* CuAgBr2 (space group P-4m2): GFN1-xTB (tight binding) unit cell volume (4 atoms) 111.1 Å³
* B3As2O6F3 (space group R-3c): hybrid DFT (HSE06) unit cell volume (hexagonal axes) 1414 Å³, number of atoms in the cell 84
* LaFeAl4Ge2 (space group R-3m): optPBE-vdW unit cell volume (hexagonal axes, Z = 3) 478.4 Å³, volume per atom 19.93 Å³
* Ni3CoFeRuO8 (space group R3m): r2SCAN+U unit cell volume (hexagonal axes) 443.1 Å³, number of atoms in the cell 42, volume per atom 10.55 Å³
* Ni2PdSn (space group P63/mmc): DFT (PBEsol) unit cell volume 113.4 Å³, number of atoms in the cell 8
* BeZn4Se3Te2 (space group Imm2): hybrid DFT (HSE06) unit cell volume 481.8 Å³, number of formula units Z 2
* C15 HfCo2 (space group Fd-3m): DFT (r2SCAN) unit cell volume 327.1 Å³, number of atoms in the cell 24
* SnO2 (space group P3121): DFT-LDA unit cell volume (Z = 3) 133.8 Å³
* CaSb2 (calcium diantimonide) (space group Cmcm): DFT (r2SCAN) unit cell volume (12 atoms) 345.3 Å³, volume per atom 28.78 Å³
* ZrAg5 (space group P4/mmm): DFT (PBEsol) unit cell volume (6 atoms) 104.4 Å³
* CdCoSn2O6 (space group R3): DFT (PBEsol) unit cell volume (hexagonal axes, Z = 3) 360.1 Å³
* La3AlC (space group Pm-3m): DFT (r2SCAN) unit cell volume (5 atoms) 142.0 Å³
* wattersite (Hg5CrO6): r2SCAN+U unit cell volume (48 atoms) 873.6 Å³, volume per atom 18.20 Å³
* SrTh2BiSb2 (space group P-3m1): r2SCAN+rVV10 unit cell volume 206.4 Å³, number of formula units Z 1
* Tl2In2SiS6 (space group I4/mcm): r2SCAN+rVV10 unit cell volume (44 atoms) 1139 Å³, volume per atom 25.88 Å³
* InGa2P3 (space group P63mc): PET-OMat-S (machine-learned potential) unit cell volume 272.5 Å³, number of formula units Z 2
* Ba2SrS3 (space group Immm): hybrid DFT (HSE06) unit cell volume 373.3 Å³, number of formula units Z 2
* Ru7Pb3 (space group C2/m): DFT (r2SCAN) unit cell volume (Z = 2) 327.1 Å³
* YInF6 (space group P4/mmm): DFT-LDA unit cell volume 147.8 Å³, number of atoms in the cell 8, volume per atom 18.48 Å³
* Al4P3Sb (space group Cm): SevenNet-0 (machine-learned potential) unit cell volume 361.8 Å³, number of formula units Z 2
* diopside (calcium magnesium disilicate) (space group C2/c): r2SCAN+rVV10 unit cell volume (Z = 4) 434.8 Å³
* W3Hf4MoSi8 (space group Pm): DFT (PBEsol) unit cell volume 246.8 Å³, number of atoms in the cell 16
* Cs3ScBr6 (space group Fm-3m): DFT (r2SCAN) unit cell volume (Z = 4) 1741 Å³
* TbYSb2 (space group R-3m): r2SCAN+rVV10 unit cell volume (hexagonal axes, Z = 3) 355.7 Å³